Formula & Space group & Case & Method & Remark & Result & expt. \\
\hline
MnPd9Au2 & P4/mmm & Pt dopant on an Au site (PtAu), 1 out of 8 & PBEsol & - & average DOS within approximately ±0.4 eV of the Fermi level 1.204 states/eV per atom; spin polarisation of the electronic states near the Fermi level 6.35 %; total spin magnetic moment of the cell 20.8 μ_B; highest spin magnetic moment among all atomic sites 3.931 μ_B & - \\
La2Mn2O3Se2 & I4/mmm & (101) surface, ending in half a plane of MnO over La, from the bulk band edges & r2SCAN & - & surface ionisation energy 3.12 eV & - \\
Pu3Br3F5 & P-62m & - & r2SCAN+U & - & N(EF) 0.89 per eV per atom & - \\
Ca2YPtO6 & P21/c & - & r2SCAN & - & magnetisation μ0M 0.091 T; Fermi-level spin polarization -98 % & - \\
Cs3SrMn2F9 & P-3m1 & - & r2SCAN+U & - & magnetic moment per atom 0.00 μ_B/atom & - \\
(100)-oriented AuIn8 surface & I4/mmm & d_slab = 4.9 Å & r2SCAN & - & work function φ 4.24 eV & - \\
hcp Sc & P63/mmc & - & rVV10 & - & bulk modulus K 57 GPa & bulk modulus 56.6 GPa (α, close-packed hexagonal, 300 K) \\
Cu2Cd0.333Mg0.667SiSe4 & Pmn21 & random substitutional alloy & r2SCAN & - & mean atomic volume 22.1 A^3/atom & - \\
Sr2Mg4Zn3Al & P-4m2 & - & r2SCAN & - & absolute value of eQV_zz/h at the aluminum nucleus 6.31 MHz; highest Al NQR frequency 1.89 MHz & - \\
hexagonal TaSi2 & - & neutral vacancy on the Si sublattice (VSi), under silicon-rich conditions & r2SCAN & - & formation energy 2.02 eV & - \\
LaMg11Rh & C2/m & - & anisotropic Eliashberg theory in r2SCAN & - & anisotropic Migdal–Eliashberg critical temperature Tc (r²SCAN, SOC-corrected where applicable) 0.0 K & - \\
PmLuSe3 & Cmcm & - & r2SCAN+rVV10 & - & energy separation between the two highest valence bands 0.26 eV & - \\
Ba3Ga4O9 & P-1 & - & r2SCAN & - & 44 component of the elastic stiffness tensor in Voigt notation 28.3 GPa; 55 component of the elastic stiffness tensor in Voigt notation 28.0 GPa; 66 component of the elastic stiffness tensor in Voigt notation 21.7 GPa; 14 component of the elastic stiffness tensor in Voigt notation -2.5 GPa; 15 component of the elastic stiffness tensor in Voigt notation -7.4 GPa; 16 component of the elastic stiffness tensor in Voigt notation 5.1 GPa & - \\
TiRhPtAl & I-4m2 & - & r2SCAN & - & N(EF) 0.22 per eV per atom & - \\
LaPd2PtSi & I4mm & - & r2SCAN & - & principal component of the electric field gradient at the lanthanum site 2.96 ×10²¹ V/m²; EFG asymmetry parameter η at the La site 0.00; absolute value of eQV_zz/h at the lanthanum nucleus 14.7 MHz; highest La NQR frequency 3.16 MHz; principal component of the electric field gradient at the palladium site -3.63 ×10²¹ V/m² & - \\
HoScO3 & Pnma & electrons as charge carriers & HSE06 & - & largest ratio of power factor to scattering time at 300 K 28 ×10¹⁰ W/(m K² s); largest ratio of power factor to scattering time at 600 K 44 ×10¹⁰ W/(m K² s); largest ratio of power factor to scattering time at 900 K 47 ×10¹⁰ W/(m K² s) & - \\
C14H14O4 & P21 & - & r2SCAN+rVV10 & - & electron DOS mass mde 12 mₑ; effective density of states at the conduction band edge at 300 K 1.1e+21 cm^-3; splitting between the lowest and second-lowest conduction bands 0.00 eV; hole effective mass mh* 3.3 mₑ; effective hole mass for density of states calculations 4.5 mₑ; NV (300 K) 2.4e+20 cm^-3 & - \\
BaSn5 & P6/mmm & - & r2SCAN & - & volume-normalised absorption cross-section of a small spherical particle in water over 400–700 nm 8.9 μm²/μm³; volume-normalised absorption cross-section of a small spherical particle in water over 700–1350 nm 2.7 μm²/μm³ & - \\
GaCr4Te8 & F-43m & - & r2SCAN with spin–orbit coupling & - & Cr orbital magnetic moment (spin quantization axis along a) 0.010 μ_B & - \\
Ba2Au2SnP & P-6m2 & - & r2SCAN & - & plasma energy 3.16 eV; square root of the mean-square Fermi velocity 4.61 ×10⁵ m/s; ρ0λ product 32.5 ×10⁻¹⁶ Ω m²; minimum unscreened plasma frequency 0.47 eV; maximum plasma frequency 3.85 eV; ρλ along the most favorable axis 22.3 ×10⁻¹⁶ Ω m² & - \\
Na4Ga3Ge3O12(BH4) sodalite & - & - & r2SCAN & - & energy separation between the two highest valence bands 0.00 eV & - \\
Sr2SnS4 & Ama2 & S-on-Sn antisite defect (SSn), under the most favorable growth conditions for the defect & r2SCAN+rVV10 with HSE06 band edges & further charges may be stable & energy of formation for net charge +2 with the electron chemical potential at the VBM -0.01 eV; energy of formation for net charge +1 with the electron chemical potential at the VBM 1.17 eV; energy of formation for net charge 0 with the electron chemical potential at the VBM 2.34 eV; energy of formation for net charge -1 with the electron chemical potential at the VBM 4.49 eV; energy of formation for net charge -2 with the electron chemical potential at the VBM 6.60 eV & - \\
SrIrIn2 & Cmcm & - & r2SCAN & - & N(EF) 0.49 per eV per atom & - \\
Na2FeSe2 & Ibam & - & r2SCAN & - & formation energy from the elements -0.97 eV atom⁻¹ & - \\